Calculated properties

| Formula | Space group | Case | Theory | Remark | Result |
|---|---|---|---|---|---|
| potassium difluorophosphate(100) surface | Pnma | half a layer of F termination above K | DFT (r2SCAN) | - | surface energy per unit area 0.19 J m-2 |
| cesium fluoride (CsF2) | I4/mmm | neutral Cs interstitial (Cs_i), supercell of 30 atoms | r2SCAN+D4 | - | total magnetic moment per cell 1 μB; largest single-site spin moment (m_max) 0.472 μB |
| uranium platinum silicide (UPt2Si2) | I4/mmm | - | HSE12 | - | net magnetization 0.12 Bohr magnetons per atom |
| potassium tetrafluorocobaltate(II) | C2/m | - | r2SCAN+U | - | mean Co spin moment together with the spin it induces in its surroundings 3 μB |
| intermetallic TaPt2 | Cmcm | - | DFT (r2SCAN) | metallic, and in good metals electrons carry most of the heat | electronic thermal conductivity from the Wiedemann–Franz law at 300 K 32 W/mK; Pugh ratio (K/G) 3.11; vl 4.39 km/s; transverse elastic wave velocity vt 2.08 km/s; average sound velocity 2.34 km/s; characteristic Debye temperature Θ 276 K; κ_min 0.75 W/mK |
| zirconium zinc antimonide (ZrZnSb2) | Amm2 | - | DFT (r2SCAN) | - | V/N 22.5 Å³ per atom |
| indium scandium oxide (InScO2) | C2/m | - | hybrid DFT (HSE06) | - | DOS near EF (about ±0.4 eV) 0.240 states/eV per atom; max. Γ phonon freq. (computed cell) 616.8 cm⁻¹ |
| thallium tantalum chloride (TlTaCl6) | C2/c | - | r2SCAN+rVV10 | - | net magnetization 0.00 Bohr magnetons per atom |